DFT results

radium zinc telluride Ra<sub>3</sub>ZnTe<sub>4</sub> (Pnma, No. 62), (0 1 2) facet by r2SCAN+rVV10 -> E<sub>surf</sub> 0.5 J/m2